Task: estimate the r2SCAN with HSE06 band edges result for K on the Ba site in Ba$_3$As$_2$P$_4$O$_{16}$ (C2/c) (8f site at (0.21, 0.07, 0.77)) (remark: further charges may be stable).
Answer: (0/1−) charge transition level above the VBM 1.58 eV and (0/1−) charge transition level below the CBM 4.59 eV

Task: estimate the r2SCAN+rVV10 result for LiBaAs (P$\bar{6}$m2) (600 K).
Answer: κ$_L$ 1.8 W/m-K, lattice thermal conductivity κ$_{pure}$ of isotopically pure material 1.8 W/m-K, lattice contribution to the thermal conductivity with 100 nm grains 1.4 W/m-K, lattice thermal diffusivity α$_L$ 1.2 mm²/s, isochoric heat capacity per unit volume 1.51 MJ/(m³ K) and mode-heat-capacity-weighted average anharmonic linewidth as a percentage of frequency 3.5

Task: estimate the DFT-r2SCAN result for Ti$_3$NbAl$_2$ (P$\bar{3}$m1).
Answer: CIE L* 79, CIELAB red-green coordinate a* 0.00, CIELAB b* 2 and CIELAB chroma 2

Task: estimate the DFT-PBEsol result for Bi on the P site in PdWP$_2$ (P6$_3$/mmc) (1 in every 16 substituted).
Answer: substitutional energy 2.50 eV

Task: estimate the DFT-r2SCAN result for ordered BeTe$_{0.5}$Se$_{0.5}$ (P$\bar{4}$m2) (600 K).
Answer: lattice thermal conductivity along the a axis within a single 100 nm grain 13 W/m-K, κ$_L$ along b in a single 100 nm grain 13 W/m-K and lattice thermal conductivity along the c axis within a single 100 nm grain 9.8 W/m-K

Task: estimate the DFT-r2SCAN result for Mo$_2$Ru$_5$Zn$_3$ (Cmcm).
Answer: magnetic moment per atom 0.00 μ_B/atom

Task: estimate the MACE-MPA-0 (machine-learned potential) result for Ru$_4$Au$_5$ (I4/mmm).
Answer: atomic volume 16.2 A^3/atom

Q: What does DFT-r2SCAN give for BaFe$_2$OS$_2$ (Pmmn) (remark: without LO-TO splitting)?
A: The highest-frequency Γ mode without LO–TO splitting is 655 cm^-1.

Task: estimate the PBE0 result for N on O's site in InGaZnO4 (P2/m) (an ordered alloy).
Answer: (0/1−) charge transition level above the VBM 2.51 eV

Task: estimate the DFT-r2SCAN result for ordered Ta$_{0.5}$Nb$_{2.5}$Ru (I4/mmm).
Answer: energy width ΔE of the hyperbolic window 0.00 eV and average imaginary part of the interband relative permittivity (800–2500 nm) 57

Q: What does DFT-HSE06 give for Pb2MnO2Cl2 (I4/mmm)?
A: The density of states N(E) averaged over approximately E$_F$ ± 0.2 eV is 0.049 states/eV per atom, the spin polarization ratio near the Fermi energy is 44.94 % and the maximum local spin moment is 4.284 Bohr magnetons.

Q: What does DFT-HSE06 give for Ti on the Nb site in Li$_8$Nb$_2$O$_9$ (P$\bar{1}$) (Wyckoff position 2i (0.14, 0.12, 0.86))?
A: The (1+/1−) charge transition level above the VBM is 1.22 eV and the (1+/1−) charge transition level below the CBM is 3.72 eV.

Task: estimate the DFT-r2SCAN result for Sc$_4$Mg (I4/mmm).
Answer: Sc 3d electron count per atom (filled states) 1.9 and occupied Sc 3d band center relative to the Fermi level -0.92 eV

Q: What does DFT-r2SCAN give for SrRh(BO3)2 (R-3)?
A: The Rh 4d electron count per atom (filled states) is 7.0, the occupied Rh 4d band center relative to the Fermi level is -2.93 eV, the B 2p electron count per atom (filled states) is 1.0, the occupied B 2p band center relative to the Fermi level is -5.30 eV, the O 2p electron count per atom (filled states) is 4.9 and the occupied O 2p band center relative to the Fermi level is -3.77 eV.

Task: estimate the DFT-HSE06 result for Hg$_2$CdTe$_2$Se (Cmc2$_1$).
Answer: calculated smallest direct band-gap energy E$_g$,dir 0.48 eV, calculated E$_g$^SOC 0.24 eV and calculated minimum direct band gap with spin-orbit coupling 0.24 eV

Q: What does r2SCAN with HSE06 band edges give for As on the Si site in orthorhombic dibarium silicate (Pnma)?
A: The luminescence band width at room temperature for capture of a hole by the defect with charge -1 is 0.73 eV.

Q: What does DFT-HSE06 give for Sc$_2$LiCu$_2$ (I4/mmm) (at the lattice parameters of Sc$_2$PtCu$_2$)?
A: The density of states N(E) averaged over approximately E$_F$ ± 0.2 eV is 0.447 states/eV per atom.

Q: What does r2SCAN+rVV10 give for ordered Cs$_{0.5}$Li$_{0.5}$BCl$_4$ (R$\bar{3}$)?
A: The energy above the hull (EAH) is 16 meV per atom, the cohesive energy E$_c$ is 3.68 eV per atom and the density is 2.66 g cm⁻³.

Q: What does r2SCAN+SOC give for Ge2As2Se5 (P-3m1) (remark: The undoped crystal's own electrons and holes change the coefficient by 10 μV/K or more up to 10¹⁹ per cm³ at 600 K and up to 10¹⁹ at 900 K, and the second set's often at heavier doping and lower temperature too. Those values hang on the gap, and on giving electrons and holes the same relaxation time. r2SCAN usually makes a gap too narrow. HSE06 gives these bands a gap of 0.70 eV)?
A: The intrinsic Seebeck coefficient along the a axis at room temperature is -127 uV/K, the intrinsic Seebeck coefficient along the a axis at 600 K is -50 uV/K, the intrinsic Seebeck coefficient along the a axis at 900 K is -46 uV/K, the undoped thermopower at room temperature with ∇T along c is 320 uV/K, the undoped thermopower at 600 K with ∇T along c is 360 uV/K and the undoped thermopower at 900 K with ∇T along c is 230 uV/K.

Task: estimate the DFT-r2SCAN result for Mg$_4$PtAu$_2$ (R$\bar{3}$m).
Answer: interband contribution to ε$_2$ at 3 eV 7.8 and interband contribution to ε$_2$ at 5 eV 3.1

Q: What does DFT (LDA) give for ZnMoN$_2$ (P6$_3$/mmc) (biaxially strained by +1% in the (0001) plane)?
A: The elastic strain energy is 3.996 meV per atom and the direction-averaged in-plane stress σ$_{ip}$ (positive for tension) is 6.596 GPa.

Task: estimate the r2SCAN+SOC result for BaGa$_2$Te$_4$ (Cccm) (remark: The undoped crystal's own electrons and holes change the coefficient by 10 μV/K or more up to 10¹⁸ per cm³ at 600 K and up to 10¹⁹ at 900 K, and the second set's often at heavier doping and lower temperature too. Those values, of which some even have their sign reversed, hang on the gap, and on giving electrons and holes the same relaxation time. r2SCAN usually makes a gap too narrow. HSE06 gives these bands a gap of 0.95 eV).
Answer: undoped thermopower at room temperature with ∇T along c -662 uV/K, undoped thermopower at 600 K with ∇T along c -337 uV/K and undoped thermopower at 900 K with ∇T along c -242 uV/K

Q: What does DFT-HSE06 give for interstitial Cl in non-crystalline TeO$_2$ (mean value for the sites sampled) (remark: this method failed its lab check; a learned potential made the glass)?
A: The (0/1−) charge transition level above the VBM is 0.58 eV and the (0/1−) charge transition level below the CBM is 3.34 eV.

Task: estimate the PET-OMat-S (machine-learned potential) result for RbRhF$_6$ (R$\bar{3}$m).
Answer: elastic stiffness coefficient c$_{44}$ 3.40 GPa, Poisson's ratio (Hill) 0.339, longitudinal wave velocity of the polycrystalline aggregate 2.481 km/s, S-wave velocity of the polycrystalline material 1.225 km/s and Debye temperature from elastic constants 158.3 K